First-principles data

Q: What does GGA-PBE give for Ni4MnC2Si (I4/mcm)?
A: The unit-cell volume (32 atoms) is 312.0 Å³ and the volume per atom is 9.750 Å³.

Task: estimate the MACE-MPA-0 (machine-learned potential) result for AlBi3Ga2H3Rb3 (R3, rhombohedral).
Answer: unit cell volume (hexagonal axes, Z = 3) 1026 Å³ and volume per atom 28.50 Å³